[r2SCAN+U] rhombohedral V2Ni2EuO8 (R-3): average Bader charge of Eu = 1.74 e, average Bader charge of Ni = 1.38 e, average Bader charge of V = 2.23 e, average Bader charge of O = -1.12 e
[r²SCAN] orthorhombic Co6Ti5Zr (Cmmm): average Bader charge of Zr = 1.36 e, average Bader charge of Ti = 1.31 e, average Bader charge of Co = -1.32 e
[r²SCAN] cubic AgNaK2F6 (Fm-3m): average Bader charge of K = 0.91 e, average Bader charge of Na = 0.90 e, average Bader charge of Ag = 1.57 e, average Bader charge of F = -0.72 e
[r²SCAN] ScPtAl5 (P4/mmm): average Bader charge of Sc = 1.30 e, average Bader charge of Pt = -4.59 e, average Bader charge of Al = 0.66 e
[r²SCAN] cubic Rh6Th2B (Fm-3m): average Bader charge of Th = 1.76 e, average Bader charge of Rh = -0.60 e, average Bader charge of B = 0.06 e
[r2SCAN+rVV10] Cd(NH3)2I2 (C2/m): average Bader charge of Cd = 1.07 e, average Bader charge of N = -1.16 e, average Bader charge of H = 0.42 e, average Bader charge of I = -0.62 e
[r2SCAN+U] Li2MnCl5 (Cm): average Bader charge of Li = 0.91 e, average Bader charge of Mn = 1.58 e, average Bader charge of Cl = -0.68 e
[r2SCAN+rVV10] SnCs2I6 double perovskite: average Bader charge of Cs = 0.84 e, average Bader charge of Sn = 1.33 e, average Bader charge of I = -0.50 e
[r²SCAN] orthorhombic RhCa2Ge (Amm2): average Bader charge of Ca = 1.35 e, average Bader charge of Rh = -1.60 e, average Bader charge of Ge = -1.10 e
[r²SCAN] monoclinic GaZnPd2Mg (P2_1/m): average Bader charge of Mg = 1.60 e, average Bader charge of Pd = -0.93 e, average Bader charge of Zn = 0.08 e, average Bader charge of Ga = 0.19 e
[r2SCAN+U] rhombohedral UIn2NaBr6 (R3): average Bader charge of Na = 0.88 e, average Bader charge of In = 0.75 e, average Bader charge of U = 2.02 e, average Bader charge of Br = -0.74 e
[r²SCAN] Sr3Ni6Si2P4 (Immm): average Bader charge of Sr = 1.40 e, average Bader charge of Ni = -0.12 e, average Bader charge of Si = -0.10 e, average Bader charge of P = -0.82 e